Simulation summary

According to r2SCAN meta-GGA, LaIrGe (space group P63/mmc) has an energy above hull of 33 meV/atom, a cohesive energy of 5.89 eV/atom, a states at Fermi level of 0.72 per eV per atom, an unenhanced Sommerfeld coefficient of 5.10 mJ/(mol K²), a density of 9.92 g/cm³ and a formation energy with spin-orbit coupling of -0.910 eV/atom.